## Na3DyTm2S6 in C2/m, #12
r²SCAN results
nearest neighbours (Tm–S): 2.71 Å
nearest neighbours (Dy–S): 2.74 Å
nearest neighbours (Na–S): 2.88 Å

## La4C2N5 in C2/m, #12
r²SCAN results
nearest neighbours (C–N): 1.42 Å
nearest neighbours (La–N): 2.49 Å

## LiGdHgPb in F-43m
r²SCAN results
nearest neighbours (Gd–Hg): 3.17 Å
nearest neighbours (Li–Hg): 3.17 Å
nearest neighbours (Li–Pb): 3.17 Å

## ScCu5Ga7 in Imm2, #44
r²SCAN results
nearest neighbours (Cu–Ga): 2.48 Å
nearest neighbours (Ga–Ga): 2.56 Å
nearest neighbours (Sc–Ga): 2.89 Å

## Cu2HgI3Br in Cm, #8
r2SCAN+rVV10 results
nearest neighbours (Cu–Br): 2.45 Å
nearest neighbours (Cu–I): 2.59 Å
nearest neighbours (Hg–Br): 2.76 Å

## Y12ZrIn3 in P4/mmm, #123
r²SCAN results
nearest neighbours (Y–In): 3.43 Å
nearest neighbours (Y–Y): 3.44 Å
nearest neighbours (Y–Zr): 3.45 Å

## RbKLiI3 in C2/m, #12
r2SCAN+rVV10 results
nearest neighbours (Li–I): 2.81 Å
nearest neighbours (K–I): 3.51 Å
nearest neighbours (Rb–I): 3.61 Å

## Ba2SrCaO4 in P2/m, #10
r²SCAN results
nearest neighbours (Ca–O): 2.52 Å
nearest neighbours (Sr–O): 2.58 Å
nearest neighbours (Ba–O): 2.69 Å

## CePuN2 in R-3m
r²SCAN results
nearest neighbours (Pu–N): 2.50 Å
nearest neighbours (Ce–N): 2.51 Å

## 1T-PdSe2 in P-3m1
r2SCAN+rVV10 results
nearest neighbours (Pd–Se): 2.52 Å

## C13H12ClNO in P21, #4
r2SCAN+rVV10 results
nearest neighbours (H–O): 0.97 Å
nearest neighbours (H–N): 1.04 Å
nearest neighbours (C–H): 1.08 Å
nearest neighbours (C–N): 1.35 Å
nearest neighbours (C–C): 1.37 Å
nearest neighbours (H–Cl): 2.05 Å

## triclinic hilgardite (Ca2B5O9Cl·H2O) in P1, #1
r²SCAN results
nearest neighbours (H–O): 0.97 Å
nearest neighbours (B–O): 1.36 Å
nearest neighbours (H–Cl): 2.27 Å
nearest neighbours (Ca–O): 2.38 Å

## Sr3Al3N5 in P-1, #2
r²SCAN results
nearest neighbours (Al–N): 1.87 Å
nearest neighbours (Sr–N): 2.48 Å

## CaSc2Au2 in P4/mbm, #127
r²SCAN results
nearest neighbours (Sc–Au): 2.91 Å
nearest neighbours (Ca–Au): 3.11 Å

## C16H12N6S4Zn in P-1, #2
r2SCAN+rVV10 results
nearest neighbours (N–H): 1.01 Å
nearest neighbours (C–H): 1.08 Å
nearest neighbours (C–N): 1.18 Å
nearest neighbours (C–C): 1.39 Å
nearest neighbours (C–S): 1.60 Å
nearest neighbours (Zn–N): 1.93 Å

## NiSbAs in Pmn21, #31
r²SCAN results
nearest neighbours (Ni–As): 2.37 Å
nearest neighbours (Ni–Sb): 2.52 Å

## Sc5ZrPt4 in P4/mmm, #123
r²SCAN results
nearest neighbours (Sc–Pt): 2.83 Å
nearest neighbours (Sc–Zr): 3.21 Å

## K2CeO3 in C2/m, #12
r²SCAN results
nearest neighbours (Ce–O): 2.28 Å
nearest neighbours (K–O): 2.61 Å

## Tl3CeDy2S6 in C2/m
r2SCAN+rVV10 results
nearest neighbours (Dy–S): 2.74 Å
nearest neighbours (Ce–S): 2.84 Å
nearest neighbours (Tl–S): 3.18 Å

## Fe5CoIr6 in C2/m, #12
r²SCAN results
nearest neighbours (Fe–Ir): 2.60 Å
nearest neighbours (Co–Ir): 2.61 Å

## Sc5IrAl4 in P4/mmm, #123
r²SCAN results
nearest neighbours (Sc–Ir): 2.80 Å
nearest neighbours (Sc–Al): 2.91 Å

## CsPuO4 in P21/c, #14
r2SCAN+U results
nearest neighbours (Pu–O): 1.81 Å
nearest neighbours (Cs–O): 3.02 Å

## Ti6BAs2 in P-62m, #189
r²SCAN results
nearest neighbours (Ti–B): 2.33 Å
nearest neighbours (Ti–As): 2.62 Å

## Fr2TaBr6 in Fm-3m, #225
r2SCAN+rVV10 results
nearest neighbours (Ta–Br): 2.58 Å
nearest neighbours (Fr–Br): 3.82 Å